Calculated properties

formula; space group; system; method; remark; result
CuIrRh2Y4; P4/mmm; -; r2SCAN meta-GGA; -; "states at Fermi level with spin-orbit coupling 0.53 per eV per atom; cohesive energy with spin-orbit coupling 5.35 eV/atom"
GaDy; Cmcm; -; r2SCAN meta-GGA; -; "rms displacement along one axis at 0 K (Dy) 0.035 Å; rms displacement along one axis at 0 K (Ga) 0.043 Å"
ordered LiBeP0.5Sb0.5; P4mm; on the lattice of Li2Be2PAs; DFT (PBEsol); -; lowest optical phonon at the zone centre (negative if imaginary) 104.3 cm⁻¹
GaNi2Mo; P4/mmm; -; DFT (PBEsol); -; bulk modulus 218 GPa
LuCuSe2; P3m1; on the lattice of CuGaSe2; PET-MAD-S 1.6 (machine-learned potential); without LO-TO splitting; top optical phonon 235 cm⁻¹
Y5Pd2Zn; I4/mcm; -; r2SCAN meta-GGA; metallic, and in good metals electrons carry most of the heat; "bulk over shear modulus 4.03; longitudinal sound speed 3.70 km/s; transverse sound speed 1.60 km/s; mean sound speed 1.81 km/s; Debye temperature 184 K; minimum lattice thermal conductivity 0.45 W/(m K)"
Ga2Pt4Sr; P42/mnm; -; r2SCAN meta-GGA; -; mean interband ε2 from 800 to 2500 nm 22
ZrAu8; I4/mmm; -; r2SCAN meta-GGA; -; states at Fermi level with spin-orbit coupling 0.48 per eV per atom
monoclinic zirconium dioxide; -; Pd substituting for Zr (Pd_Zr); the study of a defect (r²SCAN, against HSE06's band edges); -; defect's formation energy in mid-gap, under the growth that favours it 1.81 eV
CuSrLiSiS4; P1; -; r2SCAN meta-GGA; -; "density 3.12 g/cm³; cohesive energy 4.24 eV/atom"
RaSr2Sb2; P-3m1; -; r²SCAN+rVV10 shifted to the HSE06 gap; -; "refractive index at 589 nm (across c) 3.35; refractive index at 589 nm (along c) 3.26"
Al2Rh4FeMg; P4/mmm; -; r2SCAN meta-GGA; -; states at the Fermi level 0.16 per eV per atom
Lu2EuPo4; P2/m; -; HSE06 hybrid DFT; -; computed least direct gap 0.69 eV
Ta2SrN4; Pnma; -; HSE06 hybrid DFT; -; energy of formation -1.17 eV per atom
alpha-strontium orthophosphate; R-3m; Li substituting for Sr (Li_Sr), site 6c at 0 0 0.21, in the growth that favours it most; r²SCAN with HSE06 band edges; further charges may be stable; "formation energy with Fermi level at valence band top (charge 0) 1.54 eV; formation energy with Fermi level at valence band top (charge -1) 2.92 eV"
Fm-3m calcium sulfide (100)/Fm-3m strontium fluoride (110) interface; -; -; r²SCAN+rVV10 with HSE06 band edges; -; "valence offset (film less substrate) 5.15 eV; conduction offset (film less substrate) -0.520 eV"